Computed values

compound & space group & system & functional & transition level above valence band (-2/-3) [eV] & transition level below conduction band (-2/-3) [eV] \\
\hline
cubic Ga7InAs8 & F-43m, no. 216 & indium vacancy & r2SCAN with HSE06 band edges & 0.68 & 0.37 \\